orthorhombic BaPb₂Zr₃O₉ in Amm2
functional: GGA-PBEsol
volume of the conventional unit cell: 436.8 Å³
number of atoms in the cell: 30

hcp Sn in P63/mmc
functional: GFN1-xTB (tight binding)
volume of the conventional unit cell (2 atoms): 40.07 Å³

tetragonal Cu₂GaMnSe₄ in I-42m
functional: MACE-MPA-0 (machine-learned potential)
volume of the conventional unit cell (Z = 2): 362.7 Å³

ZrW in Cmmm
functional: LDA
volume of the conventional unit cell: 69.83 Å³
number of atoms in the cell: 4
volume per atom: 17.46 Å³

monoclinic Co₃PdGe₄ in C2/m
functional: HSE
volume of the conventional unit cell (Z = 2): 217.7 Å³

cubic MgHfIrIn in F-43m
functional: GGA-PBEsol
volume of the conventional unit cell: 286.2 Å³
number of formula units Z: 4

trigonal Nb₂C in P-3m1
functional: GGA-PBEsol
volume of the conventional unit cell (Z = 1): 41.37 Å³

AuI in P42/ncm
functional: revPBE
remark: it relaxed far from the starting structure
volume of the conventional unit cell: 508.6 Å³
number of atoms in the cell: 8
volume per atom: 63.58 Å³

cubic AlIn₃N₄ in P-43m
functional: AM05+SOC
volume of the conventional unit cell: 112.6 Å³
number of formula units Z: 1

Zn8Si18O41(BO3)2 in C2
functional: r²SCAN
volume of the conventional unit cell (150 atoms): 2092 Å³
volume per atom: 13.95 Å³

orthorhombic Ge₂N₂O in Cmc2₁
functional: r²SCAN+D3(BJ)
volume of the conventional unit cell (Z = 4): 272.5 Å³

Hf3CdC2 in P63/mmc
functional: r²SCAN
volume of the conventional unit cell (12 atoms): 189.9 Å³

orthorhombic RbLi₂CrO₃ in Cmcm
functional: PBE+U
volume of the conventional unit cell: 372.7 Å³
number of atoms in the cell: 28

tetragonal Ca₄Cu₈SnGeAs₆ in I-42m
functional: PET-OMAD-S (machine-learned potential)
volume of the conventional unit cell: 701.3 Å³
number of formula units Z: 2

rhombohedral Cr₂GaN in R-3m
functional: r²SCAN
volume of the conventional unit cell (hexagonal axes): 140.7 Å³
number of atoms in the cell: 12

orthorhombic Ba₂YScSe₅ in Cmc2₁
functional: PET-MAD-S 1.6 (machine-learned potential)
volume of the conventional unit cell: 1075 Å³
number of formula units Z: 4

rhombohedral Zn₃BeS₄ in R3m
functional: r²SCAN+rVV10
volume of the conventional unit cell (hexagonal axes, Z = 3): 434.4 Å³

cubic V₁₂W₂SiGe in Fm-3
functional: GGA-PBEsol
volume of the conventional unit cell: 858.9 Å³
number of atoms in the cell: 64

rhombohedral BaHfBi₂ in R-3m
functional: MS-PBEl
volume of the conventional unit cell (hexagonal axes): 406.4 Å³
number of formula units Z: 3
volume per atom: 33.86 Å³

tetragonal BaAgTeF in P4/nmm
functional: HSE
volume of the conventional unit cell: 201.7 Å³
number of formula units Z: 2

trigonal Cu₅Te₂F in P321
functional: r²SCAN+rVV10
volume of the conventional unit cell: 144.2 Å³
number of formula units Z: 1

rhombohedral RaPH in R3m
functional: PET-MAD-S 1.6 (machine-learned potential)
volume of the conventional unit cell (hexagonal axes): 236.7 Å³
number of formula units Z: 3
volume per atom: 26.30 Å³

monoclinic TiAl₅ in Cm
functional: LDA
volume of the conventional unit cell: 186.9 Å³
number of formula units Z: 2

cubic LuNbAl₄ in F-43m
functional: r²SCAN
volume of the conventional unit cell (24 atoms): 414.0 Å³
volume per atom: 17.25 Å³